Simulation summary

half-Heusler HfPdSn (F-43m)
functional: r2SCAN
electron DOS effective mass: 1.5 m_0
CB effective density of states at 300 K: 4.4e+19 per cm³
energy separation between the two lowest conduction bands: 1.15 eV
m$_{h}$*: 0.63 m_0
hole DOS effective mass: 2.3 m_0
effective DOS N$_{v}$ (T = 300 K): 9e+19 per cm³

orthorhombic C2 Sb3 Sc7 (Cmmm)
functional: r2SCAN
density of states at the Fermi level: 0.44 per eV per atom

C8H24N7Ta (C2/m)
functional: r2SCAN+rVV10
energy above the hull (EAH): 200 meV atom⁻¹
atomization energy per atom: 4.14 eV/atom
theoretical density: 1.98 g cm⁻³
formation energy per atom including spin-orbit coupling: -0.146 eV/atom

LaPd2Pt (P4/mmm)
functional: r2SCAN
Im ε$_{inter}$ at ħω = 0.5 eV: 0.12
Im ε$_{inter}$ at ħω = 0.75 eV: 0.33
Im ε$_{inter}$ at ħω = 1 eV: 0.34
Im ε$_{inter}$ at ħω = 1.25 eV: 0.38
Im ε$_{inter}$ at ħω = 1.5 eV: 3.6
Im ε$_{inter}$ at ħω = 2 eV: 23

monoclinic Nb2 S1 Se2 (P2$_{1}$/m)
functional: r2SCAN+rVV10
theoretical density: 6.38 g cm⁻³
ΔE vs. competing phases: 32 meV atom⁻¹
atomization energy per atom: 5.50 eV/atom
N(E$_{F}$): 0.36 per eV per atom

Hf2ZnSb3 (P-4m2), (001) surface
functional: r2SCAN
electron work function: 4.61 eV

rhombohedral Mn1 Sc1 Se3 (R-3)
functional: r2SCAN
shortest Mn–Se bond length: 2.57 Å
shortest Sc–Se bond length: 2.68 Å

AgMgCl4 (P21/c)
functional: r2SCAN+rVV10
effective mass m$_{n}$* for electrons 11° away from [10−1]: 7.0 m_0
electron mass parallel to the b-axis: 12 m_0
effective mass of electrons at an angle of 30° to the normal of the (100) plane: 15 m_0

CaCd2ZnTe4 (R3m)
functional: LDA
ΔH$_{f}$: -0.60 eV/atom

monoclinic ordered Cs$_{0.25}$Rb$_{0.25}$K$_{0.5}$CdAs (C2/m), +1.2% [001] uniaxial strain
functional: r2SCAN
lattice parameter along the a axis: 22.65 Å
unit-cell parameter b: 4.536 Å
c-axis length: 7.977 Å
theoretical density: 4.530 g cm⁻³
average nearest-neighbor distance ⟨d$_{NN}$⟩: 2.994 Å
shortest Rb–neighbor distance in the first coordination shell: 3.797 Å

beta-NaLiSO$_{4}$
functional: r2SCAN
largest squared electromechanical coupling factor for thickness-shear vibration: 0.7 %
maximum clamped-film piezoelectric constant e$_{31}$,f: 0.13 C m⁻²
maximum harvesting FOM (e$_{31}$,f)²/(ε_0ε_r): 0.3 GPa

triclinic Fe21 O23 (P1)
functional: r2SCAN+U
energy above the hull (EAH): 42 meV atom⁻¹
theoretical density: 5.56 g cm⁻³